First-principles data

- In₉SnBi₂ (P4/mmm), +1% biaxial strain in the (001) plane, other dimensions held: DFT (PBEsol) density of states within about 0.4 eV of the Fermi level 0.513 states/eV per atom
- Sb₂AsTe (R-3m): DFT (LDA) density of states within about 0.4 eV of the Fermi level 0.543 states/eV per atom
- MoPd₂Ge₃ (Pmc2₁): r²SCAN+SOC density of states within about 0.4 eV of the Fermi level 0.294 states/eV per atom
- ZrTi₂C₃ (I4/mmm): BEEF-vdW density of states within about 0.4 eV of the Fermi level 0.162 states/eV per atom
- Sn2Ge5Si (Pm), As substituting for Sn (next to 2 Ge and 2 Si), 12.5% As: DFT (LDA) density of states within about 0.4 eV of the Fermi level 0.178 states/eV per atom
- LaAg₃Zn₂ (P6/mmm): vdW-DF3-opt1 density of states within about 0.4 eV of the Fermi level 0.558 states/eV per atom
- SrInSn₄ (Immm), neutral Sr-site vacancy (VSr), 24-atom cell: DFT (PBEsol) density of states within about 0.4 eV of the Fermi level 0.472 states/eV per atom
- CrSe₂ (Pa-3): DFT (LDA) density of states within about 0.4 eV of the Fermi level 0.548 states/eV per atom, spin polarisation near the Fermi level -13.26 %, largest spin moment on one atom 2.414 μB
- HfCo₈ (I4/mmm): DFT (r2SCAN) density of states within about 0.4 eV of the Fermi level 0.815 states/eV per atom, spin polarisation near the Fermi level -68.56 %, largest spin moment on one atom 1.782 μB
- CeLuGa₂O₆ (R32): PBEsol+SOC density of states within about 0.4 eV of the Fermi level 0.681 states/eV per atom, largest spin moment on one atom 0.901 μB, largest orbital moment on one atom, in size 0.958 μB
- Sc₃Co₆In₂Ga (C2/m): LDA (VWN) density of states within about 0.4 eV of the Fermi level 0.512 states/eV per atom
- A15 V₃Sb, Sb-site Ge (Ge(Sb)), 1 in 8: hybrid DFT (HSE06) density of states within about 0.4 eV of the Fermi level 0.418 states/eV per atom